Simulation summary

We ran WC on tetragonal calcium disilicide (CaSi2) (I4/mmm) and found that its density of states within about 0.2 eV of the Fermi energy is 0.405 states/eV per atom and its mean Fermi velocity ⟨vF⟩ is 6.748 10⁵ m/s.
When tetragonal HfZr2C3 (I4/mmm) (on the lattice of HfTa2C3) is calculated with r2SCAN, the density of states within about 0.2 eV of the Fermi energy is 0.114 states/eV per atom.
We ran PBE on cubic antiperovskite MgCNi3 (+1% biaxial strain in the (001) plane) and found that its density of states within about 0.2 eV of the Fermi energy is 0.884 states/eV per atom, its energy relative to the unstrained structure is 2.326 meV/atom and its average in-plane normal stress (+ tensile, − compressive) is 3.342 GPa.
We ran PBE on tetragonal Ag2InAu (P4/mmm) and found that its density of states within about 0.2 eV of the Fermi energy is 0.295 states/eV per atom and its mean Fermi velocity ⟨vF⟩ is 11.44 10⁵ m/s.